Calculations on a thin (001)-oriented layer of Tl₂ZrBr₆ (~12 Å thick, indexed on the ordered crystal's axes, outermost Br replaced by I) with HSE yield an electron affinity of 3.62 eV.

Calculations on free holes in monoclinic TlVO₂(SO₄)·3H₂O in P2₁ with HSE06+SOC (remark: The holes are so heavy that they may hop rather than move in bands, which the calculation assumes) yield a S at carrier concentration 1e+18 cm⁻³ and T = 900 K of 806 μV/K, a S at carrier concentration 1e+19 cm⁻³ and T = 900 K of 608 μV/K, a S at carrier concentration 1e+20 cm⁻³ and T = 900 K of 409 μV/K and a S at carrier concentration 1e+21 cm⁻³ and T = 900 K of 204 μV/K.

With r²SCAN, we obtain for rhombohedral CaGeO₃ in R-3c a ρ_calc of 5.15 g/cm^3, a decomposition energy (negative if stable) of 74 meV/atom and a cohesive energy of the solid of 5.36 eV atom⁻¹. When CaGeO3 (perovskite, Pnma) is measured, the density is 5.17 g/cm³.

With r2SCAN+rVV10, we obtain for tetragonal Fr₅AgPoO₂ in P4/mmm an average electron effective mass of 0.38 m₀.

With r²SCAN, we obtain for the 119Sn Mössbauer spectrum of Li7Sn3 in P21/m an average isomer shift relative to CaSnO₃ or SnO₂ of 1.93 mm/s.

Calculations on V(Ga)⁰ in tetragonal Mg₂Rh₅GaB₂ in P4/mbm (Ga-rich growth conditions) with r²SCAN yield a formation energy without structural relaxation of 3.10 eV and a variation of the total magnetic moment of 0.0 μB.

With DD-RSH-CAM, we obtain for Li on Be's site in BeTe in F-43m a trap level E_t − E_v (0/−) of 0.13 eV and a trap depth E_c − E_t (0/−) of 2.81 eV.

With SOGGA11-X, we obtain for CdCl2-type MgCl₂ (strained +3.6% in shear between [1-100] and [11-20]) a calculated electronic band gap of 8.88 eV. Experiment gives unstrained MgCl2 (R-3m) a band gap of 9.2 eV.

With r²SCAN, we obtain for tetragonal Zr₂CoNiIr₂Al₂ in P-4m2 a slope of ln(magnetic moment) vs. ln(volume) of 1.00 and a bulk modulus of 189 GPa.

With WC, we obtain for orthorhombic CrFeIr₂ in Pmm2 a calculated electronic band gap of 0.00 eV.

Calculations on orthorhombic MgCd₃O₄ in Cmmm with r²SCAN yield a Fröhlich coupling constant α for electrons of 0.997, an electron-polaron binding energy E_b of 60 meV, an electron polaron effective mass of 0.23 m₀ and an effective longitudinal optical phonon frequency of 59 meV.

With r²SCAN, we obtain for monoclinic Ca₃Pd₇Ge₄ in C2/m an average volume of calcium atoms by Bader partitioning of 12.8 Å³, an average volume of palladium atoms by Bader partitioning of 20.2 Å³ and an average volume of germanium atoms by Bader partitioning of 17.8 Å³.

Calculations on monoclinic Cu₂Ge₂PBi₃ in C2 (using the Cu₂Sn₂PBi₃ cell parameters) with WC yield a density of states within about 0.2 eV of the Fermi energy of 0.291 states/eV per atom.

With r²SCAN, we obtain for tetragonal TiTaPt₂ in P4/mmm a magnetization M of 0.17 Bohr magnetons per atom.

With r²SCAN, we obtain for tetragonal LiY₄AlSi₂ in I4/mcm a formation enthalpy of -0.60 eV atom⁻¹.

Calculations on hexagonal NiCu in P-6m2 with r²SCAN yield a N(E_F) of 0.58 per eV per atom.